{"formula": "amorphous Si0.84Zr0.16O0.3N1.13", "xc": "r2SCAN+rVV10", "remark": "a learned potential made the glass", "density [g/cm³]": 3.41}
{"formula": "RaNbO3", "sg": "Pm-3m, no. 221", "case": "double counting: following, kelvin: 600, wavelength: 633", "xc": "r2SCAN+DMFT at 600 K with no U on the anions, paramagnetic", "energy of the lowest plasmon by DMFT, for the best-conducting or the mean polarisation [eV]": 1.99}
{"formula": "P-3m1 silver subfluoride (01-11) grown on I-42d silver gallium selenide (101)", "xc": "r2SCAN+rVV10", "remark": "this method failed a lab check: work of separation", "work of separation [J/m²]": 0.99}
{"formula": "Rb3Cu5Se5", "sg": "Imm2, no. 44", "xc": "r2SCAN+rVV10", "net magnetic moment [μB/atom]": 0.00}